Simulation summary

rock-salt strontium selenide, -2.4% uniaxial strain along [110]; DFT-PBE (remark: doubtful); mean electron effective mass: 0.38 electron masses